Simulation summary

Dy on In2AsP(110) by DFT (r2SCAN) → areal energy density of the interface -3.84 J/m^2